## mercury oxide (HgO) (space group F4̄3m)
optB88-vdW+U results
cell volume (Z = 4): 147.5 Å³

## La₂Cu₂AlGa₅ (space group Amm2)
PBEsol results
cell volume V: 373.6 Å³
number of formula units Z: 2

## ordered Sn₀.₂₅Ge₀.₅Si₀.₂₅ (space group I4̄2d)
r²SCAN+rVV10 results
unit-cell volume: 391.0 Å³
number of atoms in the cell: 16

## Y₅Pd₂Bi (space group I4/mcm)
r2SCAN results
volume of the conventional unit cell (Z = 4): 841.3 Å³